First-principles data

formula, symmetry, functional, remark, result
ZnSbS₃, C2/m, HSE06+D3(BJ), doubtful: it relaxed to a cell whose proportions differ from the given one's by over 8%, volume of the conventional unit cell 427.2 Å³; number of formula units Z 4
MgHgGa₂Al₂S₆Se₂, P1, GGA-PBEsol, -, volume of the conventional unit cell 317.8 Å³; number of formula units Z 1
cubic Laves phase LuFe₂, -, PBE+D3, -, volume of the conventional unit cell 351.1 Å³; number of formula units Z 8
Pb₃SeS₂, C2/c, r²SCAN+rVV10, -, volume of the conventional unit cell 651.1 Å³; number of atoms in the cell 24